First-principles data

Formula & Space group & Method & Result \\
\hline
MgIr3B4 & P63/m & r2SCAN+rVV10 & cell volume 168.2 Å³; number of atoms in the cell 16 \\
tetragonal Sc-Zn-Al compound Sc$_2$ZnAl & P4/mmm & SevenNet-l3i5 (machine-learned potential) & cell volume (4 atoms) 75.63 Å³ \\